Compound, Space group, Case, Functional, Remark, Result
amorphous Ge33.33O66.67, -, "Co-on-Ge substitution (Co_Ge), mean over sites", HSE06, this method failed its lab check; a learned potential made the glass, Hubbard correlation energy U_eff of the center with charge -1 2.16 eV
InTbS3, "Cmcm, No. 63", no spin, r2SCAN+rVV10, -, theoretical density 5.83 g/cm^3
Ra3Si6O9N4, "P3, No. 143", -, HSE06, -, calculated bandgap 5.7 eV
YbPo, "Fm-3m, No. 225", -, r2SCAN+rVV10, -, ε2^inter(3 eV) 4.1; ε2^inter(5 eV) 11
C3Si3N8, "P-6, No. 174", -, r²SCAN, -, "theoretical density 3.363 g/cm^3; ⟨dNN⟩ 1.539 Å; unit-cell parameter a 7.044 Å; unit-cell parameter c 2.670 Å; ⟨dNN⟩ (C site, 4-fold coordination) 1.517 Å"
BiNaCl4, "C2/c, No. 15", -, r2SCAN+rVV10, -, mean atomic volume 30 Å^3/atom
GaZn2Fe5, "I4/mmm, No. 139", -, r²SCAN, -, intraband plasma frequency 4.83 eV; rms Fermi velocity ⟨v_F²⟩^(1/2) 5.11 ×10⁵ m/s; ρλ 13.4 ×10⁻¹⁶ Ω m²; lowest plasma frequency ωp 4.82 eV; maximum Drude plasma frequency 4.84 eV; resistivity scaling figure of merit ρλ for the best axis 13.3 ×10⁻¹⁶ Ω m²
Cu2Zr2Mg, "P4/mbm, No. 127", -, r²SCAN, -, resistivity–mean free path product along the worst axis 22.9 ×10⁻¹⁶ Ω m²
LaCmPo6, Amm2, -, r2SCAN+rVV10, -, formation enthalpy with spin-orbit coupling -0.858 eV/atom; DOS at EF with SOC 0.28 per eV per atom
CaMgSe2, P4/mmm, -, r2SCAN+rVV10, -, theoretical density 3.97 g/cm^3; atomisation energy per atom 4.20 eV/atom
Sc5CP2, Pbam, -, r²SCAN, -, stiffness matrix element C11 119 GPa; stiffness matrix element C12 67.5 GPa; stiffness matrix element C13 70.7 GPa; stiffness matrix element C22 219 GPa; stiffness matrix element C23 63.4 GPa; stiffness matrix element C33 208 GPa
monoclinic ZrO2, -, "Sn_i migration, net charge 0", RPA+ on HSE06's orbitals, this method missed its lab check, migration barrier along [1 0 1] 2.23 eV
SbOF, "Pnma, No. 62", -, r2SCAN+rVV10, has imaginary modes, min. phonon freq. (imag. as negative) -92 cm⁻¹; phonon cut-off frequency ν_max 721 cm⁻¹
CuLi3Se2, "Ibam, No. 72", -, r2SCAN + SOC, -, valence-band spin-splitting energy 0.00 meV; linear-in-k valence-band spin-splitting parameter 0.00 eV Å; conduction-band spin splitting 0.00 meV; conduction-band spin-splitting constant α 0.00 eV Å
RhTaGe, "Pnma, No. 62", dilute limit of Ba doping, r²SCAN, it replaces Ta; with a chemical potential of -0.65 eV for the replaced atom, solution energy relative to the elemental solute 3.56 eV
NiScLiGe, "F-43m, No. 216", -, r²SCAN, -, NN Li–Ge separation 2.60 Å; NN Li–Sc separation 2.60 Å; NN Sc–Ni separation 2.60 Å
Mg2Pd2Pt4P, I4/mmm, -, r²SCAN, -, mean atomic volume 16 Å^3/atom
orthoferrite FeYO3, -, -, revPBE+D3, -, m_spin(Fe) 3.55 μB
Ga2ZrMg, "P4/mmm, No. 123", -, r²SCAN, -, NN Mg–Ga separation 2.91 Å; NN Zr–Ga separation 2.91 Å
AgY2F7, "R-3m, No. 166", -, r²SCAN, -, effective hole mass parallel to the ab plane 7.6 m0
Al4SrO7, "C2/c, No. 15", "C-on-O substitution (C_O), site 8f at 0.19 0.45 0.1", HSE06, -, (+2/+4) CTL above the VBM 1.16 eV; (+2/+4) CTL below the CBM 4.38 eV; (−2/−1) CTL above the VBM 4.40 eV; (−2/−1) CTL below the CBM 1.14 eV
Pb3Sn3Si2, "P3m1, No. 156", +1% biaxial strain in the (0001) plane, r²SCAN, -, lowest Γ-point phonon frequency excluding acoustic modes (imaginary reported as negative) 20.12 cm⁻¹
Ag2CoSnS4, I-42m, +1.6% biaxial strain in the (100) plane, PBEsol, -, largest normal-mode wavenumber at the simulation cell's Brillouin-zone center 333.3 cm⁻¹; maximum local spin moment 1.929 μB; E_strain 1.739 meV atom⁻¹; mean in-plane normal stress in the tension-positive convention 0.802 GPa
Ba3Nb2O8(01-12) (R-3m) covered by TiS3(10-1) (P21/m), -, -, r2SCAN+rVV10 with HSE06 band edges, -, VBO (TiS3 relative to Ba3Nb2O8) 1.81 eV; CBO (TiS3 relative to Ba3Nb2O8) -3.30 eV